Simulation summary

Crystal, Symmetry, System, Functional, Remark, Result
IrScCa₂O₆, "P2₁/c, #14", -, r2SCAN, -, mean net atomic charge of Ca from Bader analysis 1.61 e; mean net atomic charge of Sc from Bader analysis 2.07 e; mean net atomic charge of Ir from Bader analysis 2.04 e; mean net atomic charge of O from Bader analysis -1.22 e
MnCdTl₂Br₆, "R3̄, #148", -, r2SCAN+U+rVV10 shifted to the HSE06 gap, -, "direct absorption onset at α = 1 μm⁻¹ 3.65 eV; theoretical absorption onset relative to the band gap 0.64 eV; direct absorption onset at α = 10 μm⁻¹ 4.21 eV; absorption coefficient at 589 nm from direct transitions 0.00 per μm; ideal solar cell efficiency η (thickness L = 0.5 μm, direct absorption) 0.9 %"
HfTlS₂Cl, "P2₁/m, #11", -, r2SCAN+rVV10, -, "electron DOS effective mass 2.7 m_e; effective conduction band density of states (300 K) 1.1e+20 cm^-3; splitting between the lowest and second-lowest conduction bands 0.35 eV; hole effective mass 0.97 m_e; m*_DOS,h 2.0 m_e; N_V (300 K) 7e+19 cm^-3"
Li2O, Fm-3m, "Ge substituting for O, 1 in 16", HSE06, "doubtful: the k-mesh, or the interpolation on it, may be too coarse", theoretical HOMO-LUMO gap 0.398 eV
PdCrBaAs₂, "I4̄m2, #119", -, r2SCAN, -, mean net atomic charge of Ba from Bader analysis 1.35 e; mean net atomic charge of Cr from Bader analysis 0.90 e; mean net atomic charge of Pd from Bader analysis -0.40 e; mean net atomic charge of As from Bader analysis -0.93 e
BeGeSb₂, "I4̄2d, #122", T/K = 600, r2SCAN+rVV10, -, phonon frequency below which 50% of the heat is carried for a grain size of 100 nm 60 cm^-1; phonon frequency below which 90% of the heat is carried for a grain size of 100 nm 112 cm^-1
BiPr₂Rb₃S₆, "C2/m, #12", -, r2SCAN+rVV10, -, d_NN(Bi–S) 2.86 Å; d_NN(Pr–S) 2.88 Å; d_NN(Rb–S) 3.31 Å
SnPdMg₂, "P4/mmm, #123", -, r2SCAN, "metallic, and in good metals electrons carry most of the heat", "bulk-to-shear modulus ratio 3.79; longitudinal wave speed c_L 3.88 km s⁻¹; shear sound velocity 1.72 km s⁻¹; mean sound velocity v_m 1.94 km s⁻¹; T_D 215 K; κ_L,min 0.56 W/m·K"
PaGaLiBr₆, "P3̄1c, #163", -, r2SCAN+rVV10, -, absolute local spin moment on Pa including SOC 0.90 μB; net spin magnetic moment including spin–orbit interaction 0.93 μB per formula unit
YHBr₂, "P6₃/mmc, #194", "biaxial ε_∥ = -2.4%, (0001) plane", rVV10, -, theoretical E_g (direct) 3.686 eV
AlCeCO, "R3̄m, #166", -, r2SCAN, -, d_NN(Al–O) 1.81 Å; d_NN(Al–C) 2.16 Å; d_NN(Ce–O) 2.35 Å; d_NN(Ce–C) 2.67 Å
MgN₂H₆Cl₂, "C2/m, #12", point defect Mn_Mg, DD-RSH-CAM, "further charges may be stable; The perfect crystal gains by a distortion that a defect or a carrier set off in another calculation, so it is probably unstable at 0 K, and these numbers are for the undistorted form", (2+/+) double donor level above the valence band 0.09 eV; (2+/+) double donor level below the conduction band 8.58 eV; (+/0) donor level above the valence band 2.12 eV; donor ionization energy (+/0) 6.55 eV
MnZnBaTe₃, "Cmcm, #63", -, r2SCAN+rVV10, -, ΔE to next VB (same spin) 0.20 eV
Ta₂CaO₆, "P4/mmm, #123", constrained to the SrTa₂O₆ lattice, PBEsol, -, average electronic part of the relative permittivity 5.265; direction-averaged n(0) 2.295; signed birefringence (n_ε − n_ω) 0.000
TaLiSiO₅, "P2₁/c, #14", -, r2SCAN, -, average Bader volume of Li 3.3 Å3; average Bader volume of Ta 8.9 Å3; average Bader volume of Si 2.8 Å3; average Bader volume of O 16.1 Å3
CdₓZn₁₋ₓGeP₂ (x = 0.625), "I4̄2d, #122", random alloy, r2SCAN, -, ΔH_mix 10.8 meV per atom; regular-solution interaction parameter 0.185 eV per shared site; density ρ 4.43 g/cc; volume expansion relative to Vegard's rule 0.0 %
CrBa₂O₅, "C2/m, #12", -, r2SCAN, elastically unstable, second-order elastic constant C44 -2.1 GPa; second-order elastic constant C55 21.4 GPa; second-order elastic constant C66 17.8 GPa; second-order elastic constant C15 5.6 GPa; second-order elastic constant C25 2.6 GPa; second-order elastic constant C35 -12.6 GPa
Rb₃HCl₂, "P3̄m1, #164", -, r2SCAN+rVV10, -, ΔE_hull 12 meV per atom; crystal binding energy relative to isolated atoms 2.84 eV/atom; density ρ 2.81 g/cc
Ti2TaSn, P42/mmc, -1% biaxial strain in the (001) plane, r2SCAN, -, mean density of states in a window of roughly ±0.2 eV centred on E_F 1.542 states/eV per atom; E_strained − E_unstrained 3.155 meV per atom; average in-plane stress (tensile positive) -2.905 GPa
In₄Sc₂Te₃S₅, "Pm, #6", -, rev-vdW-DF2, -, mean density of states in a window of roughly ±0.4 eV centred on E_F 0.332 states/eV per atom
Ca₃AsP, "P2₁/c, #14", -, r2SCAN+rVV10, -, second-order elastic constant C44 25.4 GPa; second-order elastic constant C55 22.5 GPa; second-order elastic constant C66 26.3 GPa; second-order elastic constant C15 1.7 GPa; second-order elastic constant C25 -1.7 GPa; second-order elastic constant C35 -5.7 GPa
marcasite RuP₂, -, -, HSE06, -, electronic contribution to the dielectric constant 15.1; refractive index 3.88; birefringence 0.292; reflectance R (hν < E_g) 0.349; electronic polarizability volume 8.61 Å³ per formula unit
BeTe (001)/La₅Si₃ interface, -, -, r2SCAN with HSE06 band edges, this method failed its lab check, Schottky barrier Φ_n 0.92 eV; Schottky barrier Φ_p 1.49 eV
BiAg₂Pd₅, "I4/mmm, #139", -, PET-MAD-S 1.6 (machine-learned potential), -, elastic tensor component C44 63.05 GPa; Voigt-Reuss-Hill Poisson ratio ν_VRH 0.348; aggregate compressional wave velocity V_P 3.952 km s⁻¹; polycrystalline shear wave velocity 1.909 km s⁻¹; elastic-constant Debye temperature T_D 249.9 K